DFT results

Compound  Space group  Functional  Result
Ruddlesden-Popper Sr3Fe2O7  -  r2SCAN+U  shortest Fe–O distance 1.92 Å; shortest Sr–O distance 2.50 Å
AuP10  P-1, #2  r2SCAN+rVV10  distance between nearest phosphorus atoms 2.15 Å; shortest Au–P distance 2.37 Å
Sc2RuIn2  I4/mmm  r²SCAN  shortest Sc–Ru distance 2.75 Å; shortest Sc–In distance 3.22 Å
MnPd6Sb  P4/mmm, #123  r²SCAN  distance between nearest palladium atoms 2.75 Å; shortest Mn–Pd distance 2.79 Å; shortest Pd–Sb distance 2.79 Å
Sc3PdGe3  C2/m  r²SCAN  distance between nearest germanium atoms 2.45 Å; shortest Pd–Ge distance 2.45 Å; shortest Sc–Ge distance 2.78 Å
YZnGa  P63mc, #186  r²SCAN  shortest Zn–Ga distance 2.58 Å; shortest Y–Zn distance 2.96 Å
RhSeCl  P3m1, #156  r2SCAN+rVV10  shortest Rh–Se distance 2.40 Å; shortest Rh–Cl distance 2.52 Å
Pd3PtCu  P21/m, #11  r²SCAN  shortest Pd–Pt distance 2.66 Å; shortest Pd–Cu distance 2.69 Å; distance between nearest palladium atoms 2.69 Å
BaAu3Ga4  P4/mmm  r²SCAN  shortest Au–Ga distance 2.64 Å; shortest Ba–Au distance 3.51 Å
C22H18F4I2N2S2  P-1  r2SCAN+rVV10  shortest C–I distance 2.08 Å
CaNiCuGa2  I-4m2, #119  r²SCAN  shortest Cu–Ga distance 2.39 Å; shortest Ni–Ga distance 2.39 Å; shortest Ca–Ni distance 3.23 Å
Y4PtAg3  P4/mmm  r²SCAN  shortest Y–Pt distance 3.03 Å; shortest Y–Ag distance 3.11 Å